Simulation summary

Formula	Functional	Remark	ε(0)
a-Ga2O3–In2O3–WO3 (56.4 mol% Ga2O3, 14.5 mol% In2O3, 29.1 mol% WO3)	DFT (r2SCAN)	a learned potential made the glass	10.930
a-S39Ge37Si24	DFT (r2SCAN)	a learned potential made the glass	12.806